- monoclinic Mo4CuGd2KO16 in C2/c: r2SCAN avg. spin mag. moment per Gd (own + induced) 7 μB
- orthorhombic PtNiS2 in Pmna: r2SCAN+rVV10 shear modulus 33 GPa, elastic modulus 90 GPa
- (100)-oriented tetragonal Ga3CuNd surface in I4mm, 4.2 Å thin film: SOGGA work function φ 4.1 eV
- Pmmn Cu3Al (001)/Pm-3m SrTiO3 (110): r2SCAN+rVV10 with HSE06 band edges (remark: this method failed a lab check: a barrier's change between two metals on one substrate) electron Schottky barrier 0.0882 eV, hole Schottky barrier 3.25 eV
- orthorhombic Zn3NiHf2 in Pmm2: r2SCAN V/N 16 Å³ per atom
- tetragonal Np2O2BrCl in P4mm: r2SCAN Np–O nearest-neighbor distance 2.35 Å, Np–Cl nearest-neighbor distance 3.13 Å, Np–Br nearest-neighbor distance 3.21 Å
- triclinic W2Ta4Ti5 in P-1: r2SCAN unscreened plasma frequency 2.93 eV, Fermi velocity vF (rms) 2.16 ×10⁵ m/s, resistivity–mean free path product (ρλ) 13.7 ×10⁻¹⁶ Ω m², smallest intraband plasma frequency 2.62 eV, ωp,max 3.31 eV, ρλ along the most favorable axis 11.1 ×10⁻¹⁶ Ω m²
- rhombohedral Al15FeC12 in R3m, double counting: fixed, bands: r2scan, kelvin: 600: r2SCAN+DMFT at 600 K with a fixed double counting magnetic-ion character at the poorer band edge in DMFT, set to 0 if gapless or if a wide band determines the gap 0.00 %